First-principles data

InGeTe (space group R-3m, No. 166) was studied in r2SCAN meta-GGA, where its density equals 5.41 g/cm³, its energy above competing phases equals 40 meV/atom, its cohesive energy equals 3.13 eV/atom and its states at Fermi level equals 0.01 per eV per atom. Within DFT-LDA, MnFe2MgN (space group P4/mmm) (-1% biaxial strain in the (001) plane) is found to have a net moment of 0.52 μB per atom. Sc2HfGa (space group P4/mmm, No. 123) was studied in r2SCAN meta-GGA, where its mean Bader charge (Sc) equals 1.27 e, its mean Bader charge (Hf) equals -1.03 e and its mean Bader charge (Ga) equals -1.50 e. Within r2SCAN meta-GGA, RuPdIn2 (space group P4/mmm, No. 123) is found to have a colour CIELAB (L*) of 73, a colour CIELAB (a*) of 1, a colour CIELAB (b*) of 2 and a colour CIELAB (C*) of 2. Within r2SCAN meta-GGA, Y2PdPt4Al3 (space group P-4m2, No. 115) is found to have a density of 10.4 g/cm³. Within r2SCAN meta-GGA, K3Ho(PO4)2 (space group P21/m, No. 11) is found to have a mean electron mass of 0.59 electron masses. hcp cadmium (space group P63/mmc, No. 194) (-2.25% [11-20] uniaxial strain) was studied in HSE06 hybrid DFT, where its density of states within about 0.2 eV of the Fermi level equals 0.274 states/eV per atom. Within DFT (PBEsol), CeOBr (space group P4/nmm) is found to have a largest spin moment on one atom of 0.872 μB. Within SevenNet-l3i5 (machine-learned potential), Ti2NbRh3 (space group P4/mmm) is found to have an elastic constant C44 of 55.86 GPa, a Poisson's ratio (Hill average) of 0.416, a longitudinal speed of sound in a polycrystal of 5.385 km/s, a transverse speed of sound in a polycrystal of 2.038 km/s and an elastic Debye temperature of 276.8 K. Within r²SCAN+rVV10, LiBi2Cl7 (space group P-1, No. 2) is found to have a nearest neighbours (Li–Cl) of 2.40 Å and a nearest neighbours (Bi–Cl) of 2.56 Å. Within r2SCAN meta-GGA, thulium tantalate (TmTaO4) (space group P2/c, No. 13) (at a temperature of 300 K) is found to have a lattice thermal conductivity (a) of 7.0 W/(m K), a lattice thermal conductivity (b) of 4.0 W/(m K) and a lattice thermal conductivity (c) of 6.9 W/(m K). Within r²SCAN+rVV10, Cs2HgO2(101) surface (space group I4/mmm, No. 139) (top layer Cs, then O, from the bulk band edges) is found to have a surface ionization energy of 3.18 eV.